First-principles data

Q: What does r2SCAN+rVV10 give for C5H5Ag2Cl2NS (space group P21/c, #14)?
A: The exfoliation energy without layer relaxation is 61.9 meV Å⁻², the bulk layer spacing d is 9.52 angstrom and the minimum interlayer atom–atom distance is 2.22 angstrom.

Task: estimate the DFT-r2SCAN result for Zr2Cu2Ga (space group P4/mbm).
Answer: average Bader volume per Zr atom 15.1 Å³, average Bader volume per Cu atom 17.1 Å³ and average Bader volume per Ga atom 19.9 Å³